Crystal, Functional, Remark, Electron barrier [eV], Hole barrier [eV]
La/GaP(110) stack, r2SCAN with HSE06 band edges, this method failed a lab check: a barrier's change between two contacts on one III–V crystal; this method failed a lab check: a barrier's change between two nitrides or other such compounds on Si or Ge, 0.99, 1.25
"Fd-3m LuRh2(110) on Fm-3m SrO(100), coincidence cell 2", r2SCAN+rVV10 with HSE06 band edges, this method failed a lab check: a barrier's change between two metals on one substrate, 1.35, 3.42